{"formula": "vertical MoS₂/CdPSe₃ heterostructure of monolayers", "xc": "r²SCAN+rVV10 with HSE06 band edges", "remark": "this method failed a lab check: barrier for holes", "VBO (CdPSe₃ − MoS₂) [eV]": -0.0146}
{"formula": "vertical LaOI/BiITe heterostructure of monolayers", "xc": "r²SCAN+rVV10 with HSE06 band edges", "remark": "this method failed a lab check: barrier for holes", "VBO (BiITe − LaOI) [eV]": 1.22}
{"formula": "vertical MoₓW₁₋ₓTe₂ (x = 0.75)/WTeSe heterostructure of monolayers", "xc": "r²SCAN+rVV10 with HSE06 band edges", "remark": "this method failed a lab check: barrier for holes", "VBO (WTeSe − Mo₀.₇₅W₀.₂₅Te₂) [eV]": -0.357}
{"formula": "Mo0.75W0.25S2 on WTe2", "xc": "r²SCAN+rVV10 with HSE06 band edges", "remark": "this method failed a lab check: barrier for holes", "VBO (WTe₂ − Mo₀.₇₅W₀.₂₅S₂) [eV]": 1.362}
{"formula": "vertical WSi₂N₄/CdPSe₃ heterostructure of monolayers", "xc": "r²SCAN+rVV10 with HSE06 band edges", "remark": "this method failed a lab check: barrier for holes", "VBO (CdPSe₃ − WSi₂N₄) [eV]": -0.517}
{"formula": "HfSeS on SnSe2", "xc": "r²SCAN+rVV10 with HSE06 band edges", "remark": "this method failed a lab check: barrier for holes", "VBO (SnSe₂ − HfSeS) [eV]": -0.367}
{"formula": "CdPSe3 on WSe2", "xc": "r²SCAN+rVV10 with HSE06 band edges", "remark": "this method failed a lab check: barrier for holes", "VBO (WSe₂ − CdPSe₃) [eV]": 0.974}
{"formula": "vertical PtSTe/WS₂ heterostructure of monolayers", "xc": "r²SCAN+rVV10 with HSE06 band edges", "remark": "this method failed a lab check: barrier for holes", "VBO (WS₂ − PtSTe) [eV]": -0.805}
{"formula": "GeSe on ZrS3", "xc": "r²SCAN+rVV10 with HSE06 band edges", "remark": "unreliable, as it has next to no gap; this method failed a lab check: barrier for holes", "VBO (ZrS₃ − GeSe) [eV]": -1.61}
{"formula": "vertical MgCl₂/ZrNBr heterostructure of monolayers", "xc": "r²SCAN+rVV10 with HSE06 band edges", "remark": "this method failed a lab check: barrier for holes", "VBO (ZrNBr − MgCl₂) [eV]": 2.20}
{"formula": "HfSe2 on MoSe2", "xc": "r²SCAN+rVV10 with HSE06 band edges", "remark": "this method failed a lab check: barrier for holes", "VBO (MoSe₂ − HfSe₂) [eV]": 0.244}
{"formula": "vertical MoS₂/HfSSe heterostructure of monolayers", "xc": "r²SCAN+rVV10 with HSE06 band edges", "remark": "this method failed a lab check: barrier for holes", "VBO (HfSSe − MoS₂) [eV]": 0.0443}